Calculated properties

Q: What does r2SCAN, quasi-harmonic to first order, at constant pressure, with the electrons' part, if any give for Zr6N5 [C2/m]?
A: The C_P (r²SCAN, T = 300 K) is 227 J/(mol K).

Task: estimate the r2SCAN+rVV10 result for ordered Hg0.75Zn0.25S [P-43m].
Answer: Cv (T = 50 K) 19.8 J/(mol K), Cv (T = 100 K) 31.2 J/(mol K), Cv (T = 200 K) 42.8 J/(mol K), Cv (T = 298 K) 46.4 J/(mol K), Cv (T = 600 K) 49.0 J/(mol K) and Cv (T = 1000 K) 49.6 J/(mol K)

Experimentally, C (P63/mmc) has a density of 2.25 g/cm³ (hexagonal (graphite)), a bulk modulus of 35.8 GPa (graphite) and a heat capacity of 8.54 J/(mol K) (graphite, 293 K).
Q: What does r2SCAN+rVV10 give for hexagonal graphite (C)?
A: The ρ(300 K) is 2.26 g/cm³, the bulk modulus without zero-point or thermal effects is 38 GPa, the 0 K bulk modulus is 36 GPa, the 300 K bulk modulus is 34 GPa, the heat capacity at constant pressure (T = 300 K) is 8.5 J/(mol K) and the specific heat capacity at 300 K is 0.708 J/g·K.

Q: What does r2SCAN give for Cr2Pd9Bi [P4/mmm]?
A: The E above hull is 10 meV atom⁻¹, the cohesive energy E_c is 4.02 eV per atom, the N(E_F) is 0.99 per eV per atom, the unenhanced Sommerfeld coefficient γ is 28.0 mJ/(mol K²), the ρ is 11.3 g/cm³ and the E_form (SOC) is -0.158 eV per atom.